First-principles data

r2SCAN+SOC run on ScSb3Te6 in R-3m (remark: The undoped crystal's own electrons and holes change the coefficient by 10 μV/K or more up to 10¹⁸ per cm³ at 600 K and up to 10¹⁹ at 900 K, and the second set's often at heavier doping and lower temperature too. Those values, of which some even have their sign reversed, hang on the gap, and on giving electrons and holes the same relaxation time. r2SCAN usually makes a gap too narrow. HSE06 gives these bands a gap of 0.87 eV) finished: intrinsic S at T = 300 K (DOS scattering model) = 182 uV/K, intrinsic S at T = 600 K (DOS scattering model) = -82 uV/K, intrinsic S at T = 900 K (DOS scattering model) = -110 uV/K
hybrid DFT (HSE06) run on ScInGaN3 in Cm finished: calculated max. energy gap near EF = 2.449 eV, calculated highest occupied to lowest unoccupied eigenvalue gap = 2.449 eV